Computed values

HfNiPtPd (Pmmm, no. 47)
functional: SevenNet-l3i5 (machine-learned potential)
lowest optical phonon frequency at Γ (imaginary shown as negative): 94.13 cm-1

Sr₆Sc₂Al₄O₁₅ (C2, no. 5), strontium monovacancy (V(Sr)), site 4c at 0.16 0.55 0.97
functional: r2SCAN with HSE06 band edges
ZPL (e⁻ capture at q = 0): 4.47 eV
relaxation energy for electron capture in charge state 0: 4.16 eV
mean phonon energy ħω for electron capture at q = 0: 71 meV
S (Huang–Rhys, lower bound) for e⁻ capture at q = 0: 58.4
classical electron capture barrier for charge state 0: 0.01 eV